Simulation summary

- ZnMg₈N₆ (P6₃/mcm), substitutional Sn on the N site: r2SCAN, against HSE06's band edges donor energy level below the bottom of the conduction band 0.89 eV, acceptor level above the VBM 1.71 eV, distance of the deepest charge transition level from the closer band edge 0.89 eV